DFT results

Formula, Symmetry, System, experimental value, Theory, Result
ordered Ta0.5Nb0.5STe, "P3m1, No. 156", -, -, PBEsol+DMFT, Sommerfeld coefficient 10.449 mJ/(mol K²)
ZrTi2AgN, P4/mmm, -1% uniaxial strain along [110], -, PBEsol+DMFT, Sommerfeld coefficient 15.965 mJ/(mol K²)
Au6MnZn, "C2/m, No. 12", -, -, "PET-OMat, harmonic, on a structure that the potential relaxed and DFT didn't", "ω_upper/ω_lower of the lowest phonon gap (MLIP, 1 if none) 1; zero-point vibrational energy (ZPVE) from a machine-learning interatomic potential 17.2 meV atom⁻¹; vibrational entropy at 298 K from a machine-learning potential 384.8 J/(mol K)"
GdO12Sc3Y2, "Cm, No. 8", -, -, "harmonic phonons (r2SCAN, with PBEsol's Born charges)", r2SCAN ratio of the top to the bottom of the first phonon gap (1 if gapless) 1.46; r2SCAN ZPE 67.4 meV atom⁻¹; r2SCAN phonon entropy Sph(298 K) 319 J/(mol K); harmonic heat capacity at 298 K by r2SCAN 346 J/(mol K)
CuTiZn, "P-6m2, No. 187", -, -, r2SCAN, energy above the convex hull 53 meV atom⁻¹; cohesive energy per atom 3.51 eV/atom; density of states at the Fermi energy 0.59 per eV per atom; γ_bare 4.20 mJ/(mol K²); mass per unit volume 7.10 g cm⁻³
Nb3Se4, P63/m, -, Sommerfeld coefficient = 21.42 mJ/(mol K²), r2SCAN, superconducting energy gap 0.72 meV; relative spread of SC gap values 50 %; London length λL 150 nm; coherence length ξ 35 nm; electronic specific heat coefficient γ including electron-phonon enhancement 16 mJ/(K² mol of formula units); Fermi-level density of states g(EF) summed over spin 0.58 per eV per atom
Ni2Cu7Sn3, P3m1, -, -, PBEsol+DMFT, Sommerfeld coefficient 9.41 mJ/(mol K²)
GeV2S4Se2, P-3m1, -, -, PBEsol+DMFT, Sommerfeld coefficient 36.162 mJ/(mol K²)
AgCa5, "Pnma, No. 62", -, -, r2SCAN, energy above the convex hull 5 meV atom⁻¹; cohesive energy per atom 2.33 eV/atom; density of states at the Fermi energy 0.99 per eV per atom; γ_bare 13.98 mJ/(mol K²); mass per unit volume 2.27 g cm⁻³
Ca8Rh3Pd2, Cmmm, -, -, r2SCAN, energy above the convex hull 75 meV atom⁻¹; cohesive energy per atom 3.55 eV/atom; density of states at the Fermi energy 0.53 per eV per atom; γ_bare 16.4 mJ/(mol K²); mass per unit volume 4.19 g cm⁻³
IrSb2Sc6, "P-62m, No. 189", -, -, r2SCAN, energy above the convex hull 5 meV atom⁻¹; cohesive energy per atom 4.93 eV/atom; density of states at the Fermi energy 0.57 per eV per atom; γ_bare 12.06 mJ/(mol K²); mass per unit volume 5.81 g cm⁻³; ΔHf (incl. SOC) -0.883 eV/atom
Bi3PdZr2, "P-4m2, No. 115", -, -, PBEsol+DMFT, Sommerfeld coefficient 8.220 mJ/(mol K²)
In2N5Sc2Y, "C2/m, No. 12", -, -, PBEsol, lowest zone-center optical phonon frequency (negative if imaginary) 114.6 cm^-1; average linear CTE at 300 K 9.495 ×10⁻⁶ K⁻¹; macroscopic Grüneisen parameter at 300 K 1.939; molar heat capacity at constant pressure and 300 K 206.2 J/(mol K); standard entropy at 298.15 K 208.3 J/(mol K)
1T-VSe2, P-3m1, -0.8% biaxial strain in the (0001) plane, -, PBEsol+DMFT, Sommerfeld coefficient 10.941 mJ/(mol K²)
Ca2Rh3Ir2B4, Fmmm, -, -, r2SCAN, energy above the convex hull 5 meV atom⁻¹; cohesive energy per atom 6.13 eV/atom; density of states at the Fermi energy 0.33 per eV per atom; γ_bare 8.7 mJ/(mol K²); mass per unit volume 8.99 g cm⁻³; ΔHf (incl. SOC) -0.717 eV/atom
mullite-type Al2Bi2Ga2O9, -, -, -, r2SCAN, "constant-volume heat capacity (Cv, 50 K) 45 J/(mol K); constant-volume heat capacity (Cv, 100 K) 110 J/(mol K); constant-volume heat capacity (Cv, 200 K) 214 J/(mol K); constant-volume heat capacity (Cv, 298 K) 276 J/(mol K); constant-volume heat capacity (Cv, 600 K) 342 J/(mol K); constant-volume heat capacity (Cv, 1000 K) 362 J/(mol K)"
C3Ga2Ta5, "R-3m, No. 166", -, -, r2SCAN, energy above the convex hull 0.0 meV atom⁻¹; cohesive energy per atom 7.44 eV/atom; density of states at the Fermi energy 0.20 per eV per atom; γ_bare 4.7 mJ/(mol K²); mass per unit volume 13.26 g cm⁻³; ΔHf (incl. SOC) -0.614 eV/atom
Ti6VZn5, Cmmm, -, -, r2SCAN, energy above the convex hull 19 meV atom⁻¹; cohesive energy per atom 3.55 eV/atom; density of states at the Fermi energy 0.49 per eV per atom; γ_bare 13.9 mJ/(mol K²); mass per unit volume 5.96 g cm⁻³
AuMgNb, "P63/mmc, No. 194", -, -, PBEsol+DMFT, Sommerfeld coefficient 7.845 mJ/(mol K²)
Ba4O12Re2Sc, "R-3m, No. 166", -, -, r2SCAN, energy above the convex hull 0.0 meV atom⁻¹; cohesive energy per atom 6.02 eV/atom; density of states at the Fermi energy 0.25 per eV per atom; γ_bare 11.2 mJ/(mol K²); mass per unit volume 7.24 g cm⁻³; ΔHf (incl. SOC) -2.790 eV/atom
beta′-lithium nickel phosphate (LiNiPO4), -, -, -, r2SCAN+U, "constant-volume heat capacity (Cv, 50 K) 9.8 J/(mol K); constant-volume heat capacity (Cv, 100 K) 39.9 J/(mol K); constant-volume heat capacity (Cv, 200 K) 88.2 J/(mol K); constant-volume heat capacity (Cv, 298 K) 116.2 J/(mol K); constant-volume heat capacity (Cv, 600 K) 152.6 J/(mol K); constant-volume heat capacity (Cv, 1000 K) 165.9 J/(mol K)"
Ca2MnP3Pt7, "I-4m2, No. 119", -, -, r2SCAN, energy above the convex hull 0.0 meV atom⁻¹; cohesive energy per atom 5.38 eV/atom; density of states at the Fermi energy 0.31 per eV per atom; γ_bare 9.4 mJ/(mol K²); mass per unit volume 12.13 g cm⁻³; ΔHf (incl. SOC) -0.940 eV/atom
NbRu2Ta2W, "Cmmm, No. 65", -, -, PBEsol+DMFT, Sommerfeld coefficient 10.782 mJ/(mol K²)
Li8SrCd4, I4/mmm, -, -, r2SCAN, energy above the convex hull 14 meV atom⁻¹; cohesive energy per atom 1.63 eV/atom; density of states at the Fermi energy 0.44 per eV per atom; γ_bare 13.4 mJ/(mol K²); mass per unit volume 3.48 g cm⁻³
HfTa(PO4)3, R3c, -, -, r2SCAN, vibrational entropy S_vib at T = 50 K 26 J/(mol K); vibrational entropy S_vib at T = 100 K 82 J/(mol K); vibrational entropy S_vib at T = 200 K 194 J/(mol K); vibrational entropy S_vib at T = 298 K 292 J/(mol K); vibrational entropy S_vib at T = 600 K 517 J/(mol K); vibrational entropy S_vib at T = 1000 K 712 J/(mol K)
ordered Ti2Mo0.5W0.5Ni, "P4/mmm, No. 123", -, -, PBEsol+DMFT, Sommerfeld coefficient 10.780 mJ/(mol K²)
YAg2, Imma, -, -, r2SCAN, energy above the convex hull 45 meV atom⁻¹; cohesive energy per atom 3.56 eV/atom; density of states at the Fermi energy 0.66 per eV per atom; γ_bare 4.62 mJ/(mol K²); mass per unit volume 7.69 g cm⁻³
Sr4Ca3, Immm, -, -, r2SCAN, energy above the convex hull 10 meV atom⁻¹; cohesive energy per atom 1.92 eV/atom; density of states at the Fermi energy 0.44 per eV per atom; γ_bare 7.28 mJ/(mol K²); mass per unit volume 2.23 g cm⁻³
manganese disilicide (MnSi2), "P4/mmm, No. 123", -, -, PBEsol+DMFT, Sommerfeld coefficient 11.313 mJ/(mol K²)
BaCu10P4, "C2/m, No. 12", -, -, r2SCAN, energy above the convex hull 28 meV atom⁻¹; cohesive energy per atom 3.91 eV/atom; density of states at the Fermi energy 0.23 per eV per atom; γ_bare 8.2 mJ/(mol K²); mass per unit volume 6.96 g cm⁻³
Cd2MnTe3, "P3m1, No. 156", -, -, "r2SCAN, quasi-harmonic to first order, at constant pressure, with the electrons' part, if any", heat capacity at constant pressure at 300 K (r2SCAN) 145.8 J/(mol K)
La3Si5, "P-62c, No. 190", -, -, "ab initio molecular dynamics (r2SCAN, at a learned potential's melting point)", "latent heat of melting from ab initio MD 238.4 kJ/mol; volume change on melting 6.3 %; AIMD crystal volume at the calculated melting temperature 25.57 Å³ per atom; DFT-MD liquid density ρL at the computed Tm 4.26 g cm⁻³; liquid-phase diffusion constant ⟨D⟩ averaged over all atoms at the computed melting point, from DFT-MD 3.8 10⁻⁵ cm²/s; electronic DOS at EF of the melt from ab initio molecular dynamics at the calculated melting temperature 0.59 per eV and atom"